Computed values

Formula & Symmetry & Functional & Width of the hyperbolic frequency range [eV] & Average interband ε₂ between 800 and 2500 nm \\
\hline
Mg6 Ru1 Zn12 & No. 148 & r2SCAN meta-GGA & 0.00 & 66 \\
Ba2 Ga3 Pd4 Sn1 & No. 115 & r2SCAN meta-GGA & 0.00 & 40 \\
Sc2AgSn3 & C2/c & r2SCAN meta-GGA & 0.00 & 46 \\
Ba1 Ni3 Sn2 & No. 194 & r2SCAN meta-GGA & 0.00 & 22 \\